compound & symmetry & theory & result \\
\hline
La$_3$Pt$_4$Zn$_4$ & Immm & r²SCAN & temperature derivative of thermal pressure in the a direction at 300 K 4.2 MPa/K; thermal pressure coefficient along the b axis at 300 K 3.9 MPa/K; temperature derivative of thermal pressure in the c direction at 300 K 3.6 MPa/K \\
Ca2AgAu4Zn3 & P-4m2 & r²SCAN & mean Bader effective charge Q$_B$ of Ca 1.47 e; mean Bader effective charge Q$_B$ of Ag -0.11 e; mean Bader effective charge Q$_B$ of Au -0.90 e; mean Bader effective charge Q$_B$ of Zn 0.26 e \\